Within r2SCAN, A-type Pr2O3 is found to have a unit-cell volume (Z = 1) of 79.60 Å³.
monoclinic SiBr2Cl4 [C2] was studied in r²SCAN+rVV10, where its conventional cell volume equals 451.5 Å³ and its number of atoms in the cell equals 14.
monoclinic Sn5Zn3Ir2 [P21] was studied in r2SCAN, where its unit cell volume equals 411.8 Å³ and its number of atoms in the cell equals 20.
Within PBEsol, rhombohedral Ni2Co3 [R-3m] is found to have a volume of the unit cell (hexagonal axes, Z = 3) of 155.9 Å³.
orthorhombic InPt6Mg5 [Immm] was studied in SevenNet-l3i5 (machine-learned potential), where its cell volume V equals 389.3 Å³ and its number of formula units Z equals 2.
YFeC [P4/nmm] was studied in PBE, where its conventional cell volume (6 atoms) equals 89.04 Å³.
Within r2SCAN, monoclinic Mo2CuO7 [P21] is found to have a unit cell volume (20 atoms) of 226.0 Å³.
ScCuTe2 [R3m] was studied in MACE-MPA-0 (machine-learned potential), where its unit cell volume (hexagonal axes) equals 322.9 Å³ and its number of formula units Z equals 3.
Within HSE06, TlCu2BiCl6 [R-3] is found to have a cell volume (hexagonal axes, Z = 3) of 926.8 Å³.
trigonal Sn3V2SSe9 [P3m1] was studied in r²SCAN+rVV10, where its cell volume (Z = 1) equals 356.6 Å³.
Pb2CuGaO4 [P21/c] was studied in r²SCAN+U, where its volume of the conventional unit cell (Z = 4) equals 494.7 Å³.
zincblende HfC [F-43m] was studied in r2SCAN, where its unit cell volume equals 127.5 Å³ and its number of formula units Z equals 4.
Within PBEsol, orthorhombic Cu2AgCd3Mg2 [C222] is found to have a volume of the conventional unit cell (Z = 2) of 271.0 Å³.
orthorhombic VTiO4 [Pmc21] was studied in PBEsol, where its unit cell volume (12 atoms) equals 191.0 Å³.
rhombohedral Bi2STe2 [R3m] was studied in LDA, where its unit-cell volume (hexagonal axes) equals 447.2 Å³ and its number of formula units Z equals 3.
hexagonal OsMnB2 [P-6m2] was studied in r2SCAN, where its unit cell volume (8 atoms) equals 79.36 Å³.
rhombohedral TaLiF6 [R-3] was studied in PBE, where its unit cell volume (hexagonal axes) equals 376.7 Å³ and its number of atoms in the cell equals 24.
Within SCAN, cubic MgBa3O [Pm-3m] is found to have a cell volume (Z = 1) of 173.2 Å³ and a volume per atom of 34.64 Å³.
Within r2SCAN, cubic Ga4Ni3Ge3 [Im-3m] is found to have a unit-cell volume (Z = 4) of 596.8 Å³.
Within PET-OMat-S (machine-learned potential), orthorhombic NbTa [Pmm2] is found to have a cell volume V of 146.3 Å³ and a number of formula units Z of 4.
Within MACE-MPA-0 (machine-learned potential), hexagonal Mn2PCl [P-6m2] is found to have a volume of the unit cell (4 atoms) of 65.54 Å³ and a volume per atom of 16.38 Å³.
tetragonal Zn3Pd4Si [P4/mmm] was studied in PBEsol, where its conventional cell volume (8 atoms) equals 109.2 Å³.
Within vdW-DF, cubic ordered Hf0.5Zr0.5Cu2 [F-43m] is found to have a cell volume of 378.2 Å³ and a number of atoms in the cell of 24.
tetragonal GaIr4Ca2P3 [P-4m2] was studied in r2SCAN, where its conventional cell volume equals 163.6 Å³ and its number of formula units Z equals 1.